First-principles data

V4Sr4O11 [C2, No. 5] / DFT (r2SCAN) / compression modulus: 102 GPa
K3MnSc3Se8 [R-3m] / r2SCAN+rVV10 / E_hull: 45 meV/atom / cohesive energy E_c: 4.30 eV atom⁻¹ / mass density: 3.92 g/cc
Al8Co4Y [I4/mmm, No. 139] / DFT (r2SCAN) / density of states at the Fermi level: 0.37 per eV per atom
In2Se3 [Imm2], at 300 K / r2SCAN+rVV10 / κ_L along a: 4.2 W/(m K) / LTC along the b-axis: 1.7 W/(m K) / κ_L along c: 1.8 W/(m K) [measured: In2Se3 (α): thermal conductivity 1.05 W/(m K) (300 K); In2Se3 (β, R-3m): thermal conductivity 4 W/(m K) (in the basal plane, 5 nm thick layer, micro-Raman with FEA)]
CaLiN [Pnma, No. 62] / r2SCAN shifted to the HSE06 gap / computed offset of the absorption onset above the band gap: 0.40 eV / lowest photon energy with direct absorption coefficient α_dir ≥ 10 μm⁻¹: 3.44 eV / absorption coefficient at 589 nm from direct transitions: 0.00 per μm / ideal PCE at 0.5 μm absorber thickness (direct transitions only): 6.1 %
HfBa2O4 [I4/mmm, No. 139], Sm incorporated on the Ba sublattice (SmBa) / hybrid DFT (HSE06) (remark: further charges may be stable; 4f levels left out) / (+/0) charge transition level above the VBM: 4.85 eV / donor ionization energy (+/0): 0.00 eV
Zr3TaN2 [Cmcm], (010) surface, 11.0 Å film / DFT (PBEsol) / E_surf: 2.4 J m⁻²
Al13Ru4 [C2/m, No. 12], (001)-oriented surface, outermost layer half a layer of Al, subsurface Al / DFT (r2SCAN) / electron work function: 4.3 eV
Sn3Pd4Sc2 [P-3m1, No. 164] / DFT (r2SCAN) / computed band-gap energy (incl. SOC): 0.00 eV
antimony sulfobromide [Pnma, No. 62] / r2SCAN+rVV10 / K/μ: 1.81 / compressional wave velocity: 2.93 km s⁻¹ / transverse wave speed c_T: 1.65 km s⁻¹ / mean acoustic wave velocity: 1.84 km s⁻¹ / T_D: 183 K / minimum lattice thermal conductivity: 0.39 W/(m K)
AlCaSbO [P6_3mc, No. 186] / DFT (r2SCAN) / min. optical phonon freq. at Γ (imag. as negative): 57.45 cm-1 / mean κ_lat (T = 300 K): 3.649 W/(m K) / κ_L perpendicular to c at 300 K: 3.811 W/(m K) / c-axis phonon thermal conductivity κ_ph at T = 300 K: 3.325 W/(m K) / orientation-averaged phonon thermal conductivity at 300 K for isotopically pure material: 3.663 W/(m K)
SrS(100) [Fm-3m] deposited on BaHfN2(001) [P4/nmm], lattice match 2 / r2SCAN+rVV10 / ideal work of separation: 0.394 J m⁻² / shortest nearest-neighbour distance across the interface: 2.88 Å / interfacial dipole energy: 0.367 eV
Gd2S3O12 [R-3c, No. 167] / DFT (r2SCAN) / mean net atomic charge of Gd from Bader analysis: 2.36 e / mean net atomic charge of S from Bader analysis: 4.16 e / mean net atomic charge of O from Bader analysis: -1.43 e
SrZn2Ga2 [P4/nmm] / DFT (PBEsol) / V/N: 20 Å³ per atom
AlNb3P6O24 [R3, No. 146] / hybrid DFT (HSE06) / computed bandgap: 4.5 eV
PtSeTe [C2/m], +0.75% shear strain between [010] and [001] / vdW-DF3-opt1 / DOS near E_F (about ±0.2 eV): 0.382 states/eV per atom
Sn4CuTi [P4/mcc, No. 124] / DFT (r2SCAN) / unsigned on-site spin magnetic moment (Ti, w/ SOC): 0.84 μ_B / total spin magnetic moment with spin-orbit coupling: 1.16 μB per formula unit
I4/mmm Ba2ZnN2(001) on Fm-3m PbS(100) / r2SCAN+rVV10 / ideal work of separation: 1.04 J m⁻² / shortest nearest-neighbour distance across the interface: 2.68 Å / interfacial dipole energy: -3.25 eV
amorphous Y2O3, O interstitial (O(i)), mean across sites / DFT (r2SCAN) (remark: the same calculation in HSE06 failed its lab check; a learned potential made the glass) / (+/0) charge transition level above the VBM: 0.25 eV / acceptor ionization energy (0/−): 1.03 eV / (−/2−) charge transition level above the VBM: 0.57 eV / (0/2−) charge transition level above the VBM: 0.80 eV
SrMg2ZnIn4 [R-3m] / DFT (r2SCAN) / C_abs/V of a small sphere in water (400–700 nm): 8.7 μm²/μm³ / C_abs/V of a small sphere in water (700–1350 nm): 2.1 μm²/μm³
LiH2F3 [Pnma, No. 62] / r2SCAN+rVV10 / NN H–F separation: 1.00 Å / NN Li–F separation: 1.98 Å
Mg2GaSbN4 [Pmn21] / DFT (r2SCAN) / index of refraction for a-polarized light: 2.320 / refractive index n_b (E ∥ b): 2.185 / refractive index for light polarized along the c axis: 2.295
BiPt4Te8 [R-3m] / r2SCAN+rVV10 / occupied Te 5s band center relative to the Fermi level: -11.95 eV / per-atom electron population of the occupied Te(5p) states: 4.1 / occupied Te 5p band center relative to the Fermi level: -3.68 eV
gallium nitride, As–Zn complex (AsN–ZnGa) / hybrid DFT (HSE06) (remark: As_N–Zn_Ga can rearrange into a lower defect) / pair binding energy (positive = bound) for Fermi level in the middle of the gap: 0.11 eV / pair binding energy (positive = bound) for Fermi level at the conduction band minimum: 0.11 eV / pair binding energy (positive = bound) for neutral pair from neutral constituents: 1.23 eV
InGaSSe [P63mc] / rVV10 (remark: without LO-TO splitting) / highest optical phonon frequency at Γ: 286 cm-1
YPtSb [F-43m] / DFT (r2SCAN) / NN Pt–Sb separation: 2.85 Å / NN Y–Pt separation: 2.85 Å
Hf4CN [P-3m1, No. 164] / DFT (r2SCAN) (remark: the magnetic order is undecided) / magnetic moment per atom: 0.1 μB/atom
PbW3 [P4/nmm, No. 129] / DFT (r2SCAN) / E_f: 0.1 eV atom⁻¹
HfCaLi2F8 [I-4, No. 82], T = 300 K / DFT (r2SCAN) / phonon frequency below which 50% of the heat is carried: 48 cm-1 / phonon frequency below which 90% of the heat is carried: 163 cm-1
C18H20Cu2I2N2O4S2 [P-1] / r2SCAN+rVV10 / E_hull: 185 meV/atom / cohesive energy E_c: 4.72 eV atom⁻¹ / mass density: 2.40 g/cc / formation energy E_f calculated with spin–orbit coupling (SOC): -0.239 eV atom⁻¹
C4H8MnN2O6 [C2/c, No. 15] / hybrid DFT (HSE06) / computed E_g^dir: 4.89 eV
Cu2NiMn [I-4m2, No. 119] / DFT (r2SCAN) / V/N: 12 Å³ per atom